Task: estimate the r2SCAN result for laurite (ruthenium(IV) sulfide) (at 600 K).
Answer: phonon frequency below which 50% of the heat is carried 115 cm^-1 and phonon frequency below which 90% of the heat is carried 290 cm^-1

Task: estimate the r2SCAN+U result for CrV2O6 (No. 12).
Answer: bulk resistivity times mean free path along the axis where the product is largest 309 ×10⁻¹⁶ Ω m² and current spin polarization 100 %

Task: estimate the r2SCAN+rVV10 result for I41/amd LuVO4(110) on Fm-3m BaS(100).
Answer: ideal work of separation 0.538 J m-2, shortest interatomic distance across the interface 2.62 Å and interface dipole potential 1.16 eV

Task: estimate the PET-OMat-S (machine-learned potential) result for Nb5MnAu4 (No. 123).
Answer: V/N 17.2 Å^3/atom